Compound	Space group	System	Method	Remark	Result
TiSn3SSe7	P3m1	+0.75% biaxial strain in the (0001) plane	PBEsol0	-	theoretical smallest direct gap 1.597 eV
HfMn6Ge6	P6/mmm	-	DFT (r2SCAN)	-	mean linear thermal expansion (1000 K) 13.7 ppm/K
FeB	Cmcm	under +2.25% shear between [100] and [001]	DFT (r2SCAN)	without LO-TO splitting	highest zone-center phonon frequency 820 cm-1
Cd(0001)/Al-terminated Ti3AlC2(0001) interface	-	-	r²SCAN+rVV10	-	work of separation 1.51 J/m²; work of adhesion (at most twice the metal's surface energy) 0.919 J/m²; contact angle 0 degrees; spacing 2.48 Å